Simulation summary

formula, theory, result
cubic KCl(100) with a cubic TaN(100) overlayer, r2SCAN+rVV10, shortest film–substrate distance 2.95 Å; dipole-induced potential shift at the interface 1.72 eV
cubic C(100) with a hexagonal MnAs(10-10) overlayer, r2SCAN+rVV10, shortest film–substrate distance 1.89 Å
P63/mmc ZrNi3(0001) on Fm-3m Mg2Sn(111), r2SCAN+rVV10, shortest film–substrate distance 2.51 Å; dipole-induced potential shift at the interface 1.57 eV
orthorhombic GeSe(100) with a hexagonal ScB2(10-11) overlayer, r2SCAN+rVV10, shortest film–substrate distance 2.05 Å; dipole-induced potential shift at the interface -0.21 eV
trigonal Ge2Sb2Te5(0001) with a hexagonal Y5Ge3(0001) overlayer, r2SCAN+rVV10, shortest film–substrate distance 2.98 Å; dipole-induced potential shift at the interface -2.19 eV
pyroxene-type BiGaO3(001) with a hexagonal Ti2InN(0001) overlayer, r2SCAN+rVV10, shortest film–substrate distance 1.95 Å; dipole-induced potential shift at the interface -0.06 eV
tetragonal SnF4(001) with a cubic C(100) overlayer, r2SCAN+rVV10, shortest film–substrate distance 2.56 Å
tetragonal ZrO2(001) with a cubic Cu3NbS4(100) overlayer, r2SCAN+rVV10, shortest film–substrate distance 1.88 Å
eulytite-type Bi4Ge3O12(110) with a fluorite-type NiSi2(110) overlayer, r2SCAN+rVV10, shortest film–substrate distance 1.67 Å; dipole-induced potential shift at the interface -0.0325 eV
tetragonal Zr3GeO8(001) with a tetragonal MoO2(001) overlayer, r2SCAN+rVV10, shortest film–substrate distance 2.03 Å; dipole-induced potential shift at the interface -0.97 eV
"cubic C(111) with an orthorhombic YAlO3(110) overlayer, lattice match 3", r2SCAN+rVV10, shortest film–substrate distance 1.44 Å
Pm-3m MgAu(110) on C2/m As2Te3(201), r2SCAN+rVV10, shortest film–substrate distance 2.52 Å; dipole-induced potential shift at the interface -0.328 eV